Computed values

crystal & symmetry & functional & remark & result \\
\hline
chalcopyrite AgInS2 & I-42d & HSE06 & - & net moment 0.00 μB/formula unit \\
Ti$_3$MoRe & R3m & r2SCAN & - & net moment 0.5 μB/formula unit \\
VNbO$_4$ & Cmmm & PBEsol+U & doubtful: the cell isn't fully relaxed; other calculations of this phase find no net moment & net magnetic moment 2.00 μB per formula unit \\
Ba$_3$Lu$_2$O$_5$Cl$_2$ & I4/mmm & r2SCAN & - & net moment per formula unit 0.00 μB \\
BaCoNiP$_2$ & I$\bar{4}$m2 & HSE06 & other calculations of this phase find no net moment & net magnetic moment 2.02 μB per formula unit \\
CeNi2Sn2 & P4/nmm & r2SCAN & - & total magnetic moment per formula unit 0.00 μB \\
Sc$_2$TaC$_2$N & P$\bar{3}$m1 & r2SCAN & - & magnetic moment per formula unit 0.00 μB \\
NiPt2Se3 & P42/mbc & HSE06 & - & total magnetic moment 0.00 μB/formula unit \\
ZrSe & P4/nmm & r2SCAN & - & net moment 0.00 μB/formula unit \\
Ta$_2$Al$_4$C$_5$ & R$\bar{3}$m & r²SCAN+rVV10 & - & total magnetic moment 0.00 μB per formula unit \\
Cd2P2Se6 & R-3 & HSE06+D3 & - & net magnetic moment 0.00 μB/formula unit \\
BaCl2 & R-3m & r²SCAN+rVV10 & - & total spin moment 0.00 μB/formula unit \\
Pb$_{12}$Ti$_{11}$TcO$_{35}$F & P1 & r2SCAN & the magnetic order is undecided & magnetic moment per formula unit 4.00 μB \\
Rb2CaHf11N16 & P2/m & r2SCAN & - & total magnetic moment per formula unit 0.00 μB \\
full-Heusler ScAu$_2$Al & - & r2SCAN & - & net magnetic moment 0.00 μB/formula unit \\
AgPbSF & P4/nmm & r²SCAN+rVV10 & - & M$_{tot}$ per f.u. 0.00 μ_B \\
BaSrMnO$_4$ & I4mm & PBEsol+SOC & - & total spin moment 0.00 μB/formula unit \\
K$_2$CuAlC$_6$ & Imma & r2SCAN & - & magnetic moment per formula unit 0.00 μB \\
hedenbergite (CaFeSi$_2$O$_6$) & - & revPBE & in its own antiferromagnetic order & total magnetic moment 0.00 μB per formula unit \\
Pt$_2$SnBi & P$\bar{6}$m2 & r2SCAN & - & net magnetic moment 0.00 μB per formula unit \\
Co$_3$Ni$_2$Ga$_3$ & Pm & r2SCAN & - & total magnetic moment per formula unit 5.27 μB \\
MoP & I4$_1$md & r2SCAN & - & total magnetic moment 0.00 μB per formula unit \\
Mg8Cd23SiSe32 & P-42m & HSEsol & - & total magnetic moment 0.00 μB/formula unit \\
Mg2PtO4 & Imma & r2SCAN & - & total magnetic moment per formula unit 0.00 μB \\